According to r2SCAN, the (203) facet of InHgK₃S₄ (space group P2₁2₁2₁) (remark: perhaps lowered by a distortion) has an E_surf of 0.28 J/m2. According to r2SCAN+U, the (100) facet of Mn₃SiO₄F₂ (space group Pnma) (outermost layer 2 F, subsurface MnO) has an E_surf of 0.75 J/m2. According to r2SCAN, the (001) surface of α-BaZn2As2 (space group Pnma) (ending in As over Zn) has an E_surf of 0.71 J/m2. According to r2SCAN, the (110) facet of α-P₃N₅ (space group C2/c) (outermost layer half a plane of P₂N₄, subsurface P) has an E_surf of 1.41 J/m2. According to r2SCAN, the (100) facet of Ag₂IrSc₃ (space group Cmmm) (outermost layer Ag2IrSc3, subsurface Ag2IrSc3) has an E_surf of 1.25 J/m2. According to r2SCAN, the (110) facet of AgInO₅S (space group C2/c) (outermost layer O, subsurface AgOS) has an E_surf of 0.52 J/m2. According to r2SCAN, the (103) facet of Ti₂ScN₂ (space group Immm) has an E_surf of 1.60 J/m2. At the r2SCAN level, the (113) facet of AlCrGe (space group Fdd2) shows an E_surf of 1.13 J/m2. According to r2SCAN, the (11-20) facet of TaAg₄Sb₃O₁₂ (space group R3m) has an E_surf of 1.19 J/m2. According to r2SCAN, the (10-1) facet of SiPN₃ (space group P2₁) has an E_surf of 1.40 J/m2. According to r2SCAN+rVV10+SOC, the (100) facet of Ag₂BaSiSe₂Te₂ (space group C2) (11.0 Å thick layer) (remark: doubtful: it includes the strain energy of another functional's geometry) has an E_surf of 0.37 J/m2. According to r2SCAN, the (010) surface of MgCuAl2 (space group Cmcm) has an E_surf of 1.15 J/m2. At the PBEsol level, the (100) surface of Li2RaSiS4 (space group I-42m) (13.2 Å film) shows an E_surf of 0.46 J/m2. At the r2SCAN+rVV10 level, the (10-17) facet of Zn₄KP₃ (space group R-3m) shows an E_surf of 0.66 J/m2. At the r2SCAN+rVV10 level, the (110) surface of perovskite-type YRh3B (space group Pm-3m) shows an E_surf of 2.54 J/m2. At the r2SCAN level, the (110) facet of Nb₅Sb₄ (space group I4/m) shows an E_surf of 0.73 J/m2. At the r2SCAN level, the (0001) facet of GaNi₃Ta₂ (space group P6₃/mmc) shows an E_surf of 2.27 J/m2. According to r2SCAN, the (110) facet of Cu₃BiSe₄ (space group I-42m) has an E_surf of 0.30 J/m2. According to PBEsol, the (101) facet of Al₂CuSe₄ (space group I-42m) (19.1 Å thick layer) has an E_surf of 0.63 J/m2. According to HISS, the (010) facet of SrO₂ (space group Immm) (10.9 Å thick layer) (remark: doubtful: it includes the strain energy of another functional's geometry) has an E_surf of 0.87 J/m2. According to MACE-MPA-0 (machine-learned potential), the (10-10) facet of Zn₂Ni₂Ge (space group P-3m1) (13.6 Å thick layer) has an E_surf of 1.44 J/m2. According to HISS+SOC, the (100) facet of SnPt₂Y₂ (space group P4/mbm) (7.6 Å thick layer) (remark: doubtful: it includes the strain energy of another functional's geometry) has an E_surf of 1.50 J/m2. According to r2SCAN, the (102) facet of Rh₂TaCa (space group P4/mmm) (outermost layer Rh, subsurface CaTa) has an E_surf of 1.54 J/m2. At the PBEsol level, the (001) facet of GaSrP (space group Pnma) (8.7 Å thick layer) shows an E_surf of 0.72 J/m2. According to PBEsol, the (10-11) facet of CuPt₂ (space group R-3m) (11.6 Å thick layer) has an E_surf of 1.79 J/m2. According to PET-MAD-S 1.6 (machine-learned potential), the (11-20) facet of Zr₂BTe (space group P6₃/mmc) (3.6 Å thick layer) has an E_surf of 1.48 J/m2. According to r2SCAN, the (101) facet of scheelite ZrGeO₄ (outermost layer ZrO, subsurface O) has an E_surf of 1.71 J/m2. At the r2SCAN+rVV10 level, the (151) facet of Sn₇Ni₂Ca₃ (space group Cmmm) (nonmagnetic calculation) shows an E_surf of 0.78 J/m2. At the r2SCAN level, the (111) facet of Ru₃Si (space group Fm-3m) (remark: perhaps lowered by a distortion) shows an E_surf of 1.87 J/m2. According to PBEsol, the (101) facet of Zn₅Pd₄Rh (space group P4/mmm) (11.9 Å thick layer) has an E_surf of 1.95 J/m2. According to r2SCAN, the (101) surface of LuTiSi (space group P4/nmm) (ending in half a plane of Si over Ti) has an E_surf of 1.92 J/m2. At the LDA level, the (101) surface of SrCa2Be2ZnSi3 (space group Cmcm) shows an E_surf of 1.22 J/m2.